{"compound": "rhombohedral IrY3O6", "space_group": "R-3, no. 148", "system": "Mg-on-Ir substitution", "method": "r2SCAN, against HSE06's band edges", "acceptor level above the VBM [eV]": 0.89, "deepest defect level measured from the nearest band edge [eV]": 0.89}
{"compound": "monoclinic Al2InAs3", "space_group": "Cc, no. 9", "system": "Li-on-In substitution", "method": "a hydrogen-like model (on r2SCAN+rVV10's band mass)", "remark": "a hydrogen-like estimate", "acceptor level above the VBM [eV]": 0.04, "deepest defect level measured from the nearest band edge [eV]": 0.17}
{"compound": "titanite-type CaSi2O5", "space_group": "C2/c", "system": "interstitial Cl", "method": "r2SCAN, against HSE06's band edges", "acceptor level above the VBM [eV]": 2.88, "deepest defect level measured from the nearest band edge [eV]": 2.88}
{"compound": "MgHgTe2", "space_group": "R3m", "system": "interstitial O", "method": "r2SCAN+rVV10, against HSE06's band edges", "acceptor level above the VBM [eV]": 0.66, "deepest defect level measured from the nearest band edge [eV]": 0.36}
{"compound": "orthorhombic Mg2AsN3", "space_group": "Cmc21, no. 36", "system": "interstitial F", "method": "r2SCAN, against HSE06's band edges", "acceptor level above the VBM [eV]": 1.43, "deepest defect level measured from the nearest band edge [eV]": 1.43}